Calculated properties

We ran r2SCAN+rVV10 on C14H24N2O16S2 in P-1 and found that its theoretical minimum direct band gap is 3.44 eV.